With r2SCAN with HSE06 band edges, we obtain for Alᵢ in rhombohedral aluminum carbide (in the growth that favours it most) (remark: further charges may be stable) an E_form (EF at midgap) of 3.15 eV.
With r2SCAN+rVV10, we obtain for 3C-Ag(100) deposited on orthorhombic ZnSb(010) a shortest distance across the interface of 2.54 angstrom and an interface dipole of -0.204 eV.
Calculations on orthorhombic Ba₃GaO (barium gallium oxide) (Pnma, No. 62) with r2SCAN+rVV10 yield a formation enthalpy of -1.35 eV atom⁻¹.
With DD-RSH-CAM, we obtain for Hᵢ in monoclinic Sr₂In₂O₅ (strontium indium oxide) (C2/m, No. 12) a trap level Et − Ev (+1/0) of 4.15 eV and a trap depth Ec − Et (+1/0) of 0.02 eV.